r2SCAN gives Pd80Si20 amorphous alloy (at.%) (remark: a learned potential made the glass; this method failed its lab check) a total thermal conductivity (300 K) of 8.56 W/(m K), a 300 K electronic heat conductivity λe of 7.94 W/(m K) and a lattice thermal conductivity at 300 K of 0.62 W/(m K).
r2SCAN predicts that a-Ni53Ir29Si5N13 (remark: a learned potential made the glass; this method failed its lab check) has a total thermal conductivity (300 K) of 6.30 W/(m K), a 300 K electronic heat conductivity λe of 5.78 W/(m K) and a lattice thermal conductivity at 300 K of 0.53 W/(m K).
r2SCAN gives W58Ta37Y5 amorphous alloy (remark: a learned potential made the glass; some cells are partly ordered; this method failed its lab check) a total thermal conductivity (300 K) of 5.53 W/(m K), a 300 K electronic heat conductivity λe of 4.98 W/(m K) and a lattice thermal conductivity at 300 K of 0.55 W/(m K).
r2SCAN predicts that amorphous W58B37Ta5 (remark: a learned potential made the glass; this method failed its lab check) has a total thermal conductivity (300 K) of 4.87 W/(m K), a 300 K electronic heat conductivity λe of 4.34 W/(m K) and a lattice thermal conductivity at 300 K of 0.53 W/(m K).
r2SCAN predicts that W61Si39 amorphous alloy (remark: a learned potential made the glass; this method failed its lab check) has a total thermal conductivity (300 K) of 4.45 W/(m K), a 300 K electronic heat conductivity λe of 3.97 W/(m K) and a lattice thermal conductivity at 300 K of 0.48 W/(m K).